DFT results

| crystal | symmetry | system | theory | remark | result |
|---|---|---|---|---|---|
| C$_{6}$H$_{4}$MoN$_{6}$O$_{8}$Zn$_{2}$ | I$\bar{4}$2m | - | r²SCAN+rVV10 | - | first-neighbor distance r(C–H) 1.08 Å; first-neighbor distance r(O–N) 1.23 Å; first-neighbor distance r(C–N) 1.34 Å; first-neighbor distance r(Mo–O) 1.76 Å; first-neighbor distance r(Zn–O) 1.96 Å |
| Sr$_{2}$AgCu$_{3}$Sb$_{4}$ | C222 | europium atom occupying a strontium lattice site, 1 in 6 | r2SCAN | - | density of electronic states g(E) within roughly 0.4 eV on either side of the Fermi level 0.449 states/eV per atom; spin polarization near E$_{F}$ 36.56 %; net spin magnetisation per cell 6.787 μB; maximum atom-resolved spin moment 6.509 μB |
| KCr$_{20}$S$_{32}$ | P2/m | - | r2SCAN | - | mass density 3.40 g/cc; energy relative to competing phases 25 meV per atom; cohesive energy (E$_{coh}$) 4.13 eV/atom; N(E$_{F}$) 0.22 per eV per atom |
| glassy zirconium bismuth titanium oxide (Bi/(Zr+Bi+Ti) = 0.37, Ti/(Zr+Bi+Ti) = 0.13) | - | - | r²SCAN+rVV10 | a learned potential made the glass | electronic dielectric constant 4.95; zero-frequency dielectric constant 28.6 |
| Ag3AuGa4Te8 | P2221 | - | r²SCAN+rVV10 | - | largest principal value of the r2SCAN BTE lattice thermal conductivity tensor at 300 K 0.57 W/(m K) |
| Fe3PtNi2 | P3m1 | - | LDA | doubtful | magnetocrystalline anisotropy energy (MAE, easy axis positive) 0.257 meV per atom; magnetocrystalline anisotropy constant K (K > 0 for an easy axis) 3.571 MJ/m³ |
| CaBiO3 | P21/c | (012) surface | r²SCAN+rVV10 | - | surface energy 1.0 J/m2 |
| In$_{2}$TeSe$_{4}$ | I4/m | antimony atom occupying a tellurium lattice site | r²SCAN+rVV10 with HSE06 band edges | - | unpaired electron count at charge +1 0.00; unpaired electron count at charge 0 1; unpaired electron count at charge -1 0.00 |
| Rb$_{2}$PbTe$_{2}$ | Ibam | -0.75% biaxial strain in the (001) plane | HSE06 | - | calculated band gap 1.9 eV |
| C$_{4}$H$_{10}$N$_{4}$S$_{2}$ | P2$_{1}$/c | - | r²SCAN+rVV10 | - | hole effective mass along the b axis 14 m_e; m$_{h}$ at 18° to [001] 18 m_e; m$_{h}$* (18° from a*) 20 m_e |
| PrCuSn2 | Cmcm | - | r2SCAN | - | mass density 7.68 g/cc; energy relative to competing phases 24 meV per atom; N(E$_{F}$) 0.19 per eV per atom |
| cubic NaBr(110)/tetragonal InGaAs$_{2}$(112) [zincblende (110)], fit 3 | - | - | r²SCAN+rVV10 | - | ideal work of separation 0.607 J/m2; shortest distance across the interface 2.75 Å; interfacial dipole energy -0.896 eV |